At the DFT (r2SCAN) level, BaPbS2 [R-3m] shows a unit cell volume (hexagonal axes) of 358.2 Å³ and a number of atoms in the cell of 12.
According to DFT (r2SCAN), Hf2TiO6 [Pbcn] has a unit cell volume of 411.8 Å³ and a number of atoms in the cell of 36.